Computed values

RPA@r²SCAN run on tetragonal Zn2AuGe (P4/mmm) finished: formation energy = 0.1 eV per atom
r2SCAN run on BaSr2Ga2Si2 (Immm) finished: elastic constant (C11) = 111 GPa, elastic constant (C12) = 17.5 GPa, elastic constant (C13) = 19.3 GPa, elastic constant (C22) = 86.7 GPa, elastic constant (C23) = 27.1 GPa, elastic constant (C33) = 90.4 GPa